When CsErSiS4 (#19) is calculated with r²SCAN+rVV10, the electrons per atom (filled shells, Cs 5p) is 6.0, the band centre from the valence band top (filled shells, Cs 5p) is -7.37 eV, the electrons per atom (filled shells, Er 5d) is 1.7, the electrons per atom (filled shells, Si 3p) is 2.2, the electrons per atom (filled shells, S 3p) is 4.8 and the band centre from the valence band top (filled shells, S 3p) is -1.82 eV.
We ran r²SCAN+rVV10 on AsI3F6 (#2) and found that its electrons per atom (filled shells, As 4s) is 0.6, its band centre from the valence band top (filled shells, As 4s) is -11.21 eV, its electrons per atom (filled shells, As 4p) is 0.9, its band centre from the valence band top (filled shells, As 4p) is -7.46 eV, its electrons per atom (filled shells, I 5p) is 4.6 and its band centre from the valence band top (filled shells, I 5p) is -2.08 eV.
When TaNiIr2 (P4/mmm) is calculated with r2SCAN, the electrons per atom (filled shells, Ta 5d) is 3.9, the band centre from the Fermi level (filled shells, Ta 5d) is -4.01 eV, the electrons per atom (filled shells, Ni 3d) is 8.8, the band centre from the Fermi level (filled shells, Ni 3d) is -2.31 eV, the electrons per atom (filled shells, Ir 5d) is 8.0 and the band centre from the Fermi level (filled shells, Ir 5d) is -3.65 eV.
We ran r2SCAN on Rb2SiTe3O12 (#166) and found that its electrons per atom (filled shells, Rb 4p) is 6.0, its band centre from the valence band top (filled shells, Rb 4p) is -8.44 eV, its electrons per atom (filled shells, Si 3p) is 0.9, its band centre from the valence band top (filled shells, Si 3p) is -5.69 eV, its electrons per atom (filled shells, Te 5s) is 0.7 and its band centre from the valence band top (filled shells, Te 5s) is -10.36 eV.
When ordered Mg0.5Zn2.5Ga4 (#82) is calculated with r2SCAN, the electrons per atom (filled shells, Zn 3d) is 10, the band centre from the Fermi level (filled shells, Zn 3d) is -7.82 eV, the electrons per atom (filled shells, Ga 4s) is 1.3, the band centre from the Fermi level (filled shells, Ga 4s) is -6.41 eV, the electrons per atom (filled shells, Ga 4p) is 2.5 and the band centre from the Fermi level (filled shells, Ga 4p) is -3.73 eV.
We ran r²SCAN+rVV10 on BaPuO2(TeO3)2 (#12) and found that its electrons per atom (filled shells, Ba 5p) is 5.9, its band centre from the valence band top (filled shells, Ba 5p) is -10.65 eV, its electrons per atom (filled shells, Pu 6d) is 1.6, its band centre from the valence band top (filled shells, Pu 6d) is -3.85 eV, its electrons per atom (filled shells, Pu 5f) is 4.8 and its band centre from the valence band top (filled shells, Pu 5f) is -1.69 eV.
We ran r2SCAN on CaPd4As2 (#136) and found that its electrons per atom (filled shells, Pd 4d) is 9.2, its band centre from the Fermi level (filled shells, Pd 4d) is -3.21 eV, its electrons per atom (filled shells, As 4s) is 1.7, its band centre from the Fermi level (filled shells, As 4s) is -11.85 eV, its electrons per atom (filled shells, As 4p) is 3.8 and its band centre from the Fermi level (filled shells, As 4p) is -4.20 eV.
We ran r²SCAN+rVV10 on Na2Cr2TiTe6 (#12) and found that its electrons per atom (filled shells, Te 5p) is 4.6 and its band centre from the Fermi level (filled shells, Te 5p) is -3.01 eV.
We ran r²SCAN+rVV10 on C10H14Cl2N4O7P2 (C2/c) and found that its electrons per atom (filled shells, O 2p) is 5.0, its band centre from the valence band top (filled shells, O 2p) is -3.62 eV, its electrons per atom (filled shells, N 2p) is 3.8, its band centre from the valence band top (filled shells, N 2p) is -6.02 eV, its electrons per atom (filled shells, Cl 3p) is 5.1 and its band centre from the valence band top (filled shells, Cl 3p) is -3.30 eV.
When Sr3Os2O9 (#166) is calculated with r2SCAN, the electrons per atom (filled shells, Os 5d) is 5.1, the band centre from the Fermi level (filled shells, Os 5d) is -5.70 eV, the electrons per atom (filled shells, O 2p) is 5.0 and the band centre from the Fermi level (filled shells, O 2p) is -4.11 eV.
We ran r²SCAN+rVV10 on Ba3Y3MgSe8 (#166) and found that its electrons per atom (filled shells, Ba 5p) is 6.0, its band centre from the Fermi level (filled shells, Ba 5p) is -14.40 eV, its electrons per atom (filled shells, Y 4d) is 1.8, its electrons per atom (filled shells, Se 4p) is 5.1 and its band centre from the Fermi level (filled shells, Se 4p) is -3.74 eV.
We ran r2SCAN on ordered In0.75Ga0.25P (#215) and found that its electrons per atom (filled shells, In 5s) is 1.0, its band centre from the valence band top (filled shells, In 5s) is -5.97 eV, its electrons per atom (filled shells, In 5p) is 1.7, its electrons per atom (filled shells, Ga 4s) is 1.0, its band centre from the valence band top (filled shells, Ga 4s) is -7.12 eV and its electrons per atom (filled shells, Ga 4p) is 1.8.
When AgBS2O8 (#130) is calculated with r2SCAN, the electrons per atom (filled shells, Ag 4d) is 10, the band centre from the valence band top (filled shells, Ag 4d) is -0.39 eV, the electrons per atom (filled shells, B 2p) is 1.1, the band centre from the valence band top (filled shells, B 2p) is -8.39 eV, the electrons per atom (filled shells, S 3p) is 1.3 and the band centre from the valence band top (filled shells, S 3p) is -7.04 eV.
We ran r²SCAN+rVV10 on Rb3Ce3ThSe8 (R-3m) and found that its electrons per atom (filled shells, Th 5f) is 0.6, its band centre from the valence band top (filled shells, Th 5f) is -2.09 eV, its electrons per atom (filled shells, Se 4p) is 4.7 and its band centre from the valence band top (filled shells, Se 4p) is -2.63 eV.
When monoclinic Cu2SiS3 (Cc) is calculated with r2SCAN, the electrons per atom (filled shells, Cu 3d) is 9.8, the band centre from the valence band top (filled shells, Cu 3d) is -2.05 eV, the electrons per atom (filled shells, Si 3p) is 2.2, the electrons per atom (filled shells, S 3p) is 4.8 and the band centre from the valence band top (filled shells, S 3p) is -4.74 eV.
When La6MgSn2S14 (#143) is calculated with r2SCAN, the electrons per atom (filled shells, La 5d) is 1.7, the electrons per atom (filled shells, La 4f) is 0.2, the band centre from the valence band top (filled shells, La 4f) is -1.37 eV, the electrons per atom (filled shells, Sn 5s) is 1.1, the band centre from the valence band top (filled shells, Sn 5s) is -8.33 eV and the electrons per atom (filled shells, Sn 5p) is 2.0.
We ran r2SCAN on Nb2Au3 (#139) and found that its electrons per atom (filled shells, Nb 4d) is 4.3, its band centre from the Fermi level (filled shells, Nb 4d) is -2.30 eV, its electrons per atom (filled shells, Au 5d) is 9.6 and its band centre from the Fermi level (filled shells, Au 5d) is -5.08 eV.
We ran r2SCAN on Cs2Ti(IO3)6 (#148) and found that its electrons per atom (filled shells, O 2p) is 4.9 and its band centre from the valence band top (filled shells, O 2p) is -2.20 eV.
When La2Pd3Zn4Ga (#115) is calculated with r2SCAN, the electrons per atom (filled shells, La 5d) is 2.2, the band centre from the Fermi level (filled shells, La 5d) is -2.38 eV, the electrons per atom (filled shells, La 4f) is 0.2, the band centre from the Fermi level (filled shells, La 4f) is -1.72 eV, the electrons per atom (filled shells, Pd 4d) is 9.5 and the band centre from the Fermi level (filled shells, Pd 4d) is -3.23 eV.
When MgRuIrSb (#216) is calculated with r2SCAN, the electrons per atom (filled shells, Sb 5p) is 3.4 and the band centre from the Fermi level (filled shells, Sb 5p) is -5.88 eV.
We ran r²SCAN+rVV10 on KNiAs (C2/m) and found that its electrons per atom (filled shells, K 3p) is 6.0, its band centre from the Fermi level (filled shells, K 3p) is -14.63 eV, its electrons per atom (filled shells, Ni 3d) is 8.9, its band centre from the Fermi level (filled shells, Ni 3d) is -1.94 eV, its electrons per atom (filled shells, As 4s) is 1.7 and its band centre from the Fermi level (filled shells, As 4s) is -11.12 eV.
When CsEuTaS4 (#11) is calculated with r²SCAN+rVV10, the electrons per atom (filled shells, Cs 5p) is 6.0, the band centre from the valence band top (filled shells, Cs 5p) is -9.37 eV, the electrons per atom (filled shells, Eu 5d) is 1.4, the electrons per atom (filled shells, Eu 4f) is 6.9, the band centre from the valence band top (filled shells, Eu 4f) is -0.10 eV and the electrons per atom (filled shells, Ta 5d) is 3.6.
We ran r²SCAN+rVV10 on Th2RuSe (#166) and found that its electrons per atom (filled shells, Se 4p) is 4.5 and its band centre from the Fermi level (filled shells, Se 4p) is -4.11 eV.
When C10H18O7 (#4) is calculated with r²SCAN+rVV10, the electrons per atom (filled shells, C 2p) is 2.7, the band centre from the valence band top (filled shells, C 2p) is -4.90 eV, the electrons per atom (filled shells, H 1s) is 0.7, the band centre from the valence band top (filled shells, H 1s) is -4.98 eV, the electrons per atom (filled shells, O 2p) is 4.6 and the band centre from the valence band top (filled shells, O 2p) is -3.44 eV.
We ran r2SCAN on Nb3Mn8Ga (R3m) and found that its electrons per atom (filled shells, Nb 4d) is 4.4, its band centre from the Fermi level (filled shells, Nb 4d) is -2.13 eV, its electrons per atom (filled shells, Mn 3d) is 5.7, its band centre from the Fermi level (filled shells, Mn 3d) is -2.73 eV, its electrons per atom (filled shells, Ga 4s) is 1.2 and its band centre from the Fermi level (filled shells, Ga 4s) is -7.15 eV.
We ran r2SCAN on Gd2(C2O4)(HPO3)2·4H2O (P-1) and found that its electrons per atom (filled shells, C 2p) is 1.8, its band centre from the valence band top (filled shells, C 2p) is -6.09 eV, its electrons per atom (filled shells, P 3p) is 1.4, its band centre from the valence band top (filled shells, P 3p) is -4.99 eV, its electrons per atom (filled shells, O 2p) is 4.9 and its band centre from the valence band top (filled shells, O 2p) is -2.78 eV.
We ran r2SCAN on Y6GeSi2Se3 (#12) and found that its electrons per atom (filled shells, Y 4d) is 2.0, its band centre from the Fermi level (filled shells, Y 4d) is -2.54 eV, its electrons per atom (filled shells, Ge 4s) is 1.4, its band centre from the Fermi level (filled shells, Ge 4s) is -7.84 eV, its electrons per atom (filled shells, Ge 4p) is 3.3 and its band centre from the Fermi level (filled shells, Ge 4p) is -1.34 eV.
We ran r²SCAN+rVV10 on Ba6AsP2 (#12) and found that its electrons per atom (filled shells, P 3p) is 5.0 and its band centre from the Fermi level (filled shells, P 3p) is -1.74 eV.
We ran r2SCAN on P4ON6 (Pnnm) and found that its electrons per atom (filled shells, P 3p) is 1.4, its band centre from the valence band top (filled shells, P 3p) is -6.91 eV, its electrons per atom (filled shells, O 2p) is 4.7, its band centre from the valence band top (filled shells, O 2p) is -4.90 eV, its electrons per atom (filled shells, N 2p) is 4.3 and its band centre from the valence band top (filled shells, N 2p) is -3.58 eV.
We ran r2SCAN on Ag4AuF5 (#71) and found that its electrons per atom (filled shells, Ag 4d) is 9.7, its band centre from the Fermi level (filled shells, Ag 4d) is -2.40 eV, its electrons per atom (filled shells, Au 5d) is 9.8, its band centre from the Fermi level (filled shells, Au 5d) is -3.04 eV, its electrons per atom (filled shells, F 2p) is 5.7 and its band centre from the Fermi level (filled shells, F 2p) is -3.85 eV.
When C8H28AgBiBr8N4 (P-1) is calculated with r²SCAN+rVV10, the electrons per atom (filled shells, Br 4p) is 5.6 and the band centre from the valence band top (filled shells, Br 4p) is -2.24 eV.
When Ba3Ga3N5 (P-1) is calculated with r2SCAN, the electrons per atom (filled shells, Ba 5p) is 5.9, the band centre from the valence band top (filled shells, Ba 5p) is -12.23 eV, the electrons per atom (filled shells, Ga 4s) is 0.8, the band centre from the valence band top (filled shells, Ga 4s) is -7.54 eV, the electrons per atom (filled shells, Ga 4p) is 1.1 and the band centre from the valence band top (filled shells, Ga 4p) is -3.04 eV.